Compound; Space group; Functional; Result
Y2Co3Ru2B4; Fmmm; DFT (PBE); unit-cell volume (44 atoms) 547.8 Å³
Mg3Cd3S4Te2; P3m1, trigonal; r2SCAN meta-GGA; "cell volume 328.5 Å³; number of atoms in the cell 12"
C30H24F8N4O8; P-1, triclinic; r2SCAN+rVV10; unit cell volume (74 atoms) 694.9 Å³
ThRu2Ge2; I4/mmm; SevenNet-0 (machine-learned potential); "cell volume V 185.6 Å³; number of formula units Z 2"
HgIn4P4S; I-4, tetragonal; r2SCAN meta-GGA; unit cell volume (Z = 2) 515.0 Å³
Ir8Cu; I4/mmm; DFT (PBEsol); "unit-cell volume 249.5 Å³; number of formula units Z 2"
Pb2ZrTiO6 (lead zirconate titanate 50/50); Fm-3m, cubic; r2SCAN meta-GGA; "cell volume (40 atoms) 530.1 Å³; volume per atom 13.25 Å³"
ZnS2 (zinc disulfide); Pa-3, cubic; DFT (PBE); "unit cell volume 215.7 Å³; number of atoms in the cell 12"